With DFT-r2SCAN, we obtain for Ti<sub>3</sub>SbN (C2/m) a main component V<sub>zz</sub> of the EFG tensor at Sb of 8.36 ×10²¹ V/m², a quadrupole asymmetry parameter for antimony of 0.64, an absolute value of the nuclear quadrupole coupling constant of antimony of 110 MHz, a maximum antimony nuclear quadrupole resonance (NQR) frequency of 30.8 MHz, a main component V<sub>zz</sub> of the EFG tensor at N of -1.28 ×10²¹ V/m² and a quadrupole asymmetry parameter for nitrogen of 0.25.